DFT results

- KNaLiNiO2 [No. 119]: DFT-r2SCAN conventional cell volume (Z = 2) 175.2 Å³
- intermetallic Cs2AuBi [No. 63]: DFT-PBE volume of the unit cell 744.3 Å³, number of formula units Z 4
- NaSbSe2 [No. 166]: PET-OMAD-S (machine-learned potential) unit cell volume (hexagonal axes) 304.9 Å³, number of atoms in the cell 12, volume per atom 25.41 Å³
- Cr2RhIr [P63/mmc]: DFT-r2SCAN cell volume V 109.8 Å³, number of formula units Z 2, volume per atom 13.73 Å³
- Sc2NbVSi2 [P-4m2]: DFT-HSE06 (remark: doubtful) unit-cell volume 105.8 Å³, number of atoms in the cell 6
- Y6AlTe2 [P-62m]: DFT-r2SCAN conventional cell volume 254.4 Å³, number of atoms in the cell 9
- Mn4GaGe (manganese gallium germanide) [No. 129]: DFT-r2SCAN unit cell volume (Z = 2) 168.0 Å³
- Hg2Zn5S4Se3 [No. 160]: Stillinger-Weber (force field) unit cell volume (hexagonal axes) 945.9 Å³, number of formula units Z 3
- intermetallic SrCaAu2Sn2 [No. 164]: DFT-HSE06 cell volume V 153.6 Å³, number of formula units Z 1, volume per atom 25.60 Å³
- ordered Hf0.25Zr0.5Ti0.25O2 [No. 6]: PET-OMAD-S (machine-learned potential) cell volume V (12 atoms) 115.8 Å³
- HfMoN (hafnium molybdenum nitride) [No. 129]: DFT-HSE06 conventional cell volume (6 atoms) 78.26 Å³, volume per atom 13.04 Å³
- t-zirconia: PET-OMAD-S (machine-learned potential) volume of the unit cell 66.48 Å³, number of atoms in the cell 6